Computed values

r2SCAN+rVV10 gives InSb₂S₄F (#12) an In–F nearest-neighbor distance of 2.25 Å, a Sb–S nearest-neighbor distance of 2.47 Å and an In–S nearest-neighbor distance of 2.49 Å.
r²SCAN predicts that La₈In₃Ga (#36) has a La–Ga nearest-neighbor distance of 3.15 Å and a La–In nearest-neighbor distance of 3.27 Å.
r2SCAN+rVV10 gives CsNpCuPo₃ (#63) a Cu–Po nearest-neighbor distance of 2.71 Å, a Np–Po nearest-neighbor distance of 3.11 Å and a Cs–Po nearest-neighbor distance of 3.83 Å.
r2SCAN+rVV10 gives C₃H₄N₈O₄ (#2) a H–N nearest-neighbor distance of 1.02 Å, an O–N nearest-neighbor distance of 1.21 Å, a C–N nearest-neighbor distance of 1.31 Å, a N–N nearest-neighbor distance of 1.32 Å and a C–C nearest-neighbor distance of 1.48 Å.
r²SCAN gives Nb₃CrFe₈ (#160) a Fe–Fe nearest-neighbor distance of 2.41 Å, a Nb–Fe nearest-neighbor distance of 2.77 Å and a Cr–Fe nearest-neighbor distance of 2.83 Å.
r2SCAN+rVV10 gives Na3Np2PuSe6 (C2/m) a Np–Se nearest-neighbor distance of 2.93 Å, a Pu–Se nearest-neighbor distance of 2.93 Å and a Na–Se nearest-neighbor distance of 3.03 Å.
r2SCAN+rVV10 gives WMo₃Te₄S₄ (#187) a Mo–S nearest-neighbor distance of 2.45 Å, a W–S nearest-neighbor distance of 2.45 Å and a Mo–Te nearest-neighbor distance of 2.69 Å.
r²SCAN predicts that Zr₂Pt₃Al₅ (#36) has a Pt–Al nearest-neighbor distance of 2.50 Å, a Zr–Pt nearest-neighbor distance of 2.70 Å and a Zr–Al nearest-neighbor distance of 2.93 Å.
r2SCAN+U predicts that K₄SmNp₃O₁₂ (#2) has a Np–O nearest-neighbor distance of 1.97 Å, a Sm–O nearest-neighbor distance of 2.30 Å and a K–O nearest-neighbor distance of 2.96 Å.
r2SCAN+rVV10 predicts that C₁₀H₈O₃ (#2) has a H–O nearest-neighbor distance of 0.98 Å, a C–H nearest-neighbor distance of 1.08 Å, a C–O nearest-neighbor distance of 1.24 Å and a C–C nearest-neighbor distance of 1.35 Å.
r²SCAN gives VCrPt₁₄ (#123) a Pt–Pt nearest-neighbor distance of 2.72 Å, a V–Pt nearest-neighbor distance of 2.72 Å and a Cr–Pt nearest-neighbor distance of 2.73 Å.
r2SCAN+U predicts that CaAg₂CoF₆ (#14) has a Co–F nearest-neighbor distance of 2.04 Å, a Ca–F nearest-neighbor distance of 2.24 Å and an Ag–F nearest-neighbor distance of 2.40 Å.
r2SCAN+U predicts that In₂V₂O₇ (#227) has a V–O nearest-neighbor distance of 1.92 Å and an In–O nearest-neighbor distance of 2.13 Å.
r2SCAN+rVV10 gives In₂GeS (#122) an In–Ge nearest-neighbor distance of 2.59 Å and an In–S nearest-neighbor distance of 2.64 Å.
r²SCAN gives Cu3P (P63cm) a Cu–P nearest-neighbor distance of 2.34 Å.
r2SCAN+rVV10 gives C₁₄H₁₇N₃O₅ (#2) a H–O nearest-neighbor distance of 0.99 Å, a H–N nearest-neighbor distance of 1.01 Å, a C–H nearest-neighbor distance of 1.08 Å, a C–O nearest-neighbor distance of 1.22 Å, a C–N nearest-neighbor distance of 1.33 Å and a C–C nearest-neighbor distance of 1.36 Å.
r²SCAN predicts that PdPtAgIn (#216) has a Pd–Ag nearest-neighbor distance of 2.79 Å, a Pd–In nearest-neighbor distance of 2.79 Å and a Pt–Ag nearest-neighbor distance of 2.79 Å.
r2SCAN+rVV10 gives Pb3O2(CO3) (Pnma) a C–O nearest-neighbor distance of 1.28 Å and a Pb–O nearest-neighbor distance of 2.21 Å.
r²SCAN predicts that Na₂Mg₃F₈ (#12) has a Mg–F nearest-neighbor distance of 1.95 Å and a Na–F nearest-neighbor distance of 2.24 Å.
r²SCAN gives ZnGa3ON3 (P1) a Ga–N nearest-neighbor distance of 1.86 Å, a Ga–O nearest-neighbor distance of 1.86 Å and a Zn–N nearest-neighbor distance of 1.91 Å.
r2SCAN+rVV10 gives Tl₃PuSb₂Te₆ (#12) a Sb–Te nearest-neighbor distance of 3.06 Å, a Pu–Te nearest-neighbor distance of 3.13 Å and a Tl–Te nearest-neighbor distance of 3.39 Å.
r²SCAN predicts that TlPdRhF₆ (#149) has a Rh–F nearest-neighbor distance of 1.99 Å, a Pd–F nearest-neighbor distance of 2.19 Å and a Tl–F nearest-neighbor distance of 2.75 Å.
r²SCAN gives Hf₂Ti₄Sn₃N₃ (#15) a Ti–N nearest-neighbor distance of 2.13 Å, a Hf–N nearest-neighbor distance of 2.19 Å and a Ti–Sn nearest-neighbor distance of 2.95 Å.
r²SCAN gives dicobalt boride (Co₂B) (#70) a B–B nearest-neighbor distance of 2.07 Å and a Co–B nearest-neighbor distance of 2.12 Å.
r²SCAN predicts that Ag₃BeF₅ (#140) has a Be–F nearest-neighbor distance of 1.55 Å and an Ag–F nearest-neighbor distance of 2.38 Å.
r²SCAN gives VAu3 (P4/mmm) a V–Au nearest-neighbor distance of 2.77 Å and an Au–Au nearest-neighbor distance of 2.90 Å.
r2SCAN+rVV10 predicts that TiNbTe₄ (#10) has a Ti–Te nearest-neighbor distance of 2.77 Å and a Nb–Te nearest-neighbor distance of 2.80 Å.
r²SCAN gives TiRh₃Al₂ (#123) a Rh–Al nearest-neighbor distance of 2.60 Å and a Ti–Rh nearest-neighbor distance of 2.63 Å.
r²SCAN gives Ti₄Nb₃ (#11) a Nb–Nb nearest-neighbor distance of 2.75 Å, a Ti–Ti nearest-neighbor distance of 2.78 Å and a Ti–Nb nearest-neighbor distance of 2.79 Å.
r2SCAN+rVV10 predicts that GdErCl₆ (#5) has an Er–Cl nearest-neighbor distance of 2.61 Å and a Gd–Cl nearest-neighbor distance of 2.67 Å.
r²SCAN gives TlH6As3O11 (C2/m) a H–O nearest-neighbor distance of 0.99 Å, an As–O nearest-neighbor distance of 1.64 Å and a Tl–O nearest-neighbor distance of 2.86 Å.
r2SCAN+U predicts that barium cerium niobate (Ba₂CeNbO₆) (#87) has a Nb–O nearest-neighbor distance of 2.00 Å, a Ce–O nearest-neighbor distance of 2.35 Å and a Ba–O nearest-neighbor distance of 2.78 Å.